formula	space group	functional	result
Ra2UO3N	Immm, no. 71	r²SCAN	unit cell volume 272.0 Å³; number of atoms in the cell 14
Si3CGe2	I-4m2	HSEsol	unit cell volume 201.0 Å³; number of formula units Z 2
Ag12Ga3Au intermetallic	Fmm2, no. 42	PBEsol	unit cell volume 1053 Å³; number of formula units Z 4
Fr4SeS5	Cm, no. 8	PET-MAD-S 1.6 (machine-learned potential)	cell volume 754.0 Å³; number of atoms in the cell 20
Li2CdSiSe3Te	Cm	SevenNet-l3i5 (machine-learned potential)	cell volume V 419.2 Å³; number of formula units Z 2
SrY2P (strontium yttrium phosphide)	R-3m, no. 166	N12	cell volume V (hexagonal axes) 386.4 Å³; number of formula units Z 3; volume per atom 32.20 Å³
In5P4As	R3m, no. 160	GFN1-xTB (tight binding)	conventional cell volume (hexagonal axes) 806.2 Å³; number of formula units Z 3; volume per atom 26.87 Å³
Sr2Ni2GeSi	P4mm, no. 99	optPBE-vdW	cell volume 142.6 Å³; number of formula units Z 1